DFT results

Calculations on In4As3P (Pmm2) with hybrid HSE06, quasi-harmonic to first order yield a mean linear thermal expansion at 300 K by HSE06 of 5.3 10⁻⁶/K, a mean linear thermal expansion from 300 to 1000 K by HSE06 of 5.7 10⁻⁶/K, a mean Grüneisen parameter at 300 K by HSE06 of 0.68 and a thermal pressure coefficient at 300 K by HSE06 of 0.95 MPa/K.